First-principles data

TiWN2 (P6_3/mmc) by r²SCAN => density 10.92 g/cm³, cohesive energy 6.65 eV/atom, states at Fermi level 0.31 per eV per atom
Sr2Ni3 (P-3m1) by r²SCAN => lattice constant a 4.071 Å, lattice constant c 8.699 Å, density 4.673 g/cm³, mean distance to the nearest neighbour 2.523 Å
HoAl3C3 (P6_3/mmc) by r²SCAN => bulk over shear modulus 1.14, longitudinal sound speed 8.28 km/s, transverse sound speed 5.26 km/s, mean sound speed 5.79 km/s, Debye temperature 744 K, minimum lattice thermal conductivity 2.0 W/(m K)
La2Zn2Sn (Cmmm) by r²SCAN => formation energy -0.59 eV/atom